## Zr<sub>3</sub>Ni<sub>2</sub>S<sub>2</sub> (space group No. 139)
r2SCAN results
net moment: 0.00 μB/formula unit

## Ca2MnGe2 (space group Cmcm)
PBE results
net moment: 0.00 μB/formula unit